First-principles data

Formula; Space group; System; Functional; Remark; m_e* [m0]
Ba3 O9 Sc4; R-3m; -; TASK; -; 0.91
Cr1 Nb1 O6 Sc1; P-31c; -; r2SCAN+U; -; 1.40
Cs2 P3; Fddd; -; r2SCAN+rVV10; -; 1.50
Al4 Ba1 O7; Pnma; -; DFT (r2SCAN); -; 0.44
B2 Bi2 O7 Zn1; Pba2; -; DFT (r2SCAN); -; 0.49
Ag1 Li3 S6 Zr2; C2/m; -; DFT (r2SCAN); -; 0.81
Ba2 S1 Se1 Te2; P1; -; DFT (r2SCAN); doubtful: the k-mesh, or the interpolation on it, may be too coarse; 0.13
Rb2VSe3; C2/m; -; r2SCAN+rVV10; -; 3.80
Br2 H3 K5; C2/m; -; r2SCAN+rVV10; -; 0.66
As2 Mn1 Na1 O7; C2; -; r2SCAN+U; -; 1.70
Cs3 Pu2 Sc1 Te6; C2/m; -; r2SCAN+rVV10; -; 20.00
Mn1 Rh1 Si1 Ti1; F-43m; -; DFT (r2SCAN); -; 0.86
KLiMgS2; I-4m2; -; DFT (LDA); -; 0.29
ordered Cs0.75Rb0.25Br; Cmmm; -; r2SCAN+rVV10; -; 0.39
Ga1 O4 V1; Cmcm; -; DFT-PBEsol; -; 2.89
Hf1 O8 Si1 Zr2; Immm; -; DFT-PBEsol; -; 0.82
La2(CN2)3; C2/m; -; DFT (r2SCAN); -; 0.95
Ba2 F9 Fr1 Zn2; R3m; -; DFT (r2SCAN); -; 0.47
rippite (KNbSi2O7); -; -; DFT (r2SCAN); -; 1.60
Cr1 K1 O4 Tl1; Cmcm; -; DFT (r2SCAN); -; 1.10
Cu3 O16 P4 Sb1; Pm; -; DFT (r2SCAN); -; 3.50
Pa1 Pb2 S6 Tl3; C2/m; -; r2SCAN+rVV10; -; 23.00
Al5 Cu1 Se8; F-43m; -; r2SCAN, without spin-orbit coupling, over all directions; -; 0.19
Bi1 Na1 O8 W2; I-4; -; DFT (r2SCAN); -; 1.20
Cl1 Ga1 O1; Pmmn; -; r2SCAN+rVV10; -; 0.37
Ba1 Mn1 O8 Se2; R-3; -; r2SCAN+U; -; 0.53
H8 Mg2 Os1 Ra1; P42/mmc; -; DFT (r2SCAN); -; 0.65
hexagonal Ge2Bi2Te5; P-3m1; under biaxial strain of -0.8% in the (0001) plane; DFT-PBEsol; -; 0.13
Ir1 Rb1 Se2; R3m; -; DFT-PBEsol; -; 0.33
delafossite CuGaO2; -; uniaxial [11-20] strain of -0.75%; hybrid DFT (HSE06); -; 0.46
Li3Lu3SeS5; Cm; -; r2SCAN+rVV10; doubtful; 0.43
Ba1 K1 O4 V1; Pnma; -; DFT (r2SCAN); -; 15.00